Li3Pb in Fm-3m, cubic was studied in r²SCAN, where its energy above the hull (EAH) equals 1 meV per atom, its E_coh per atom equals 2.27 eV atom⁻¹, its density of states at the Fermi energy equals 0.31 per eV per atom, its unrenormalized Sommerfeld coefficient γ_0 equals 2.96 mJ/(mol K²), its ρ_calc equals 5.12 g/cm3 and its formation energy with SOC equals -0.416 eV atom⁻¹. When Li3Pb (Fm-3m) is measured, the density is 5.06 g/cm³ (β-Li3Bi type, X-ray density, X-ray diffraction). Ra2NiSb2 in C2/m, monoclinic was studied in r2SCAN+rVV10, where its energy above the hull (EAH) equals 110 meV per atom, its E_coh per atom equals 3.55 eV atom⁻¹, its density of states at the Fermi energy equals 0.66 per eV per atom, its unrenormalized Sommerfeld coefficient γ_0 equals 7.85 mJ/(mol K²), its ρ_calc equals 7.30 g/cm3 and its formation energy with SOC equals -0.787 eV atom⁻¹. Within r²SCAN, Ba2Ni2Sn2N in C2/m, monoclinic is found to have an energy above the hull (EAH) of 0.0 meV per atom, an E_coh per atom of 4.10 eV atom⁻¹, a density of states at the Fermi energy of 0.43 per eV per atom, an unrenormalized Sommerfeld coefficient γ_0 of 7.07 mJ/(mol K²), a ρ_calc of 6.24 g/cm3 and a formation energy with SOC of -0.576 eV atom⁻¹. Tl5AsSe in P2_1/m, monoclinic was studied in r2SCAN+rVV10, where its energy above the hull (EAH) equals 29 meV per atom, its E_coh per atom equals 2.67 eV atom⁻¹, its density of states at the Fermi energy equals 0.18 per eV per atom, its unrenormalized Sommerfeld coefficient γ_0 equals 3.01 mJ/(mol K²), its ρ_calc equals 9.16 g/cm3 and its formation energy with SOC equals -0.116 eV atom⁻¹.